Compound & Symmetry & Functional & Remark & Result \\
\hline
orthorhombic ZnGdRbSe$_{3}$ & Cmcm, orthorhombic & r²SCAN+rVV10 & - & cell volume (Z = 4) 681.8 Å³ \\
trigonal NbTaN & P3m1, trigonal & GGA-PBEsol & - & volume of the conventional unit cell (Z = 1) 39.95 Å³; volume per atom 13.32 Å³ \\
cubic NbTaBa$_{2}$O$_{6}$ & Fm$\bar{3}$m, cubic & r²SCAN & - & cell volume V 550.8 Å³; number of atoms in the cell 40; volume per atom 13.77 Å³ \\
AgCs$_{2}$SbCl$_{6}$ double perovskite & Fm$\bar{3}$m, cubic & PBE+D3 & - & unit cell volume (Z = 4) 1222 Å³ \\
tetragonal NiLuP & I4$_{1}$md, tetragonal & r²SCAN & - & conventional cell volume (12 atoms) 191.0 Å³; volume per atom 15.92 Å³ \\
CuCoNiSn2 & P3m1 & r²SCAN & - & unit cell volume 78.24 Å³; number of atoms in the cell 5; volume per atom 15.65 Å³ \\
tetragonal InNiCu$_{2}$ & P4/mmm, tetragonal & GGA-PBEsol & - & cell volume (Z = 1) 52.67 Å³ \\
monoclinic AuTlBr$_{4}$ & C2/c, monoclinic & r²SCAN+rVV10 & - & conventional cell volume 745.0 Å³; number of formula units Z 4 \\
Ta3MgN & Cmcm & r²SCAN & - & cell volume 310.9 Å³; number of atoms in the cell 20; volume per atom 15.55 Å³ \\
monoclinic Pb$_{6}$STe$_{5}$ & C2/m, monoclinic & MACE-MPA-0 (machine-learned potential) & - & cell volume V 815.5 Å³; number of atoms in the cell 24 \\
tetragonal Ga$_{3}$ZnCo$_{4}$ & P4/mmm, tetragonal & LDA & - & unit-cell volume 89.03 Å³; number of atoms in the cell 8 \\
rhombohedral Y$_{2}$CdSiO$_{6}$ & R$\bar{3}$, rhombohedral & GGA-PBEsol & - & unit cell volume (hexagonal axes, Z = 3) 346.7 Å³ \\
YHf5Zr10O29Cl & P1 & SCAN & - & volume of the unit cell 564.9 Å³; number of atoms in the cell 46; volume per atom 12.28 Å³ \\
monoclinic VLi$_{7}$As$_{4}$ & C2/c, monoclinic & r²SCAN & - & unit cell volume 855.8 Å³; number of formula units Z 4; volume per atom 17.83 Å³ \\
rhombohedral HgBeS$_{2}$ & R3m, rhombohedral & GGA-PBEsol & - & volume of the conventional unit cell (hexagonal axes) 231.3 Å³; number of formula units Z 3; volume per atom 19.27 Å³ \\
CdZn3Te3Se & Pmm2 & HSE & - & volume of the unit cell 231.1 Å³; number of atoms in the cell 8; volume per atom 28.89 Å³ \\
IrCuN4 & Cmmm & N12 & - & volume of the unit cell 121.9 Å³; number of atoms in the cell 12 \\
Ag4AsBr & R-3m & GGA-PBEsol & - & unit cell volume (hexagonal axes) 384.2 Å³; number of atoms in the cell 18 \\
TiTaCu & P4/nmm & HSE & - & unit cell volume 93.66 Å³; number of atoms in the cell 6; volume per atom 15.61 Å³ \\
monoclinic Ta$_{2}$K$_{3}$AsS$_{11}$ & Cc, monoclinic & HSE & - & conventional cell volume (Z = 4) 1796 Å³; volume per atom 26.41 Å³ \\
rhombohedral Bi$_{4}$YTe$_{2}$ & R$\bar{3}$m, rhombohedral & r²SCAN+D4 & - & unit cell volume (hexagonal axes, Z = 3) 733.1 Å³; volume per atom 34.91 Å³ \\
rhombohedral Bi$_{3}$Se$_{4}$ & R$\bar{3}$m, rhombohedral & GFN1-xTB (tight binding) & doubtful: it relaxed to a cell whose proportions differ from the given one's by over 8% & unit-cell volume (hexagonal axes, 21 atoms) 542.3 Å³ \\
α-quartz SiO2 & P3221 & PET-OMAD-S (machine-learned potential) & - & unit cell volume 116.0 Å³; number of formula units Z 3 \\
hexagonal SrBa$_{3}$ & P6$_{3}$/mmc, hexagonal & r²SCAN & - & cell volume V 513.5 Å³; number of formula units Z 2 \\